PET-MAD-S 1.6 (machine-learned potential) run on tetragonal ordered CdS0.5Te0.5 [No. 115], +3.6% uniaxial strain along [100], other dimensions held finished: energy relative to the unstrained structure = 7.954 meV per atom, tension-positive uniaxial stress = 2.364 GPa
SevenNet-l3i5 (machine-learned potential) run on orthorhombic lanthanum orthoferrite (LaFeO3) [No. 74], +1.6% biaxial strain in the (001) plane, other dimensions held finished: energy relative to the unstrained structure = 6.432 meV per atom, average in-plane normal stress (+ tensile, − compressive) = 5.005 GPa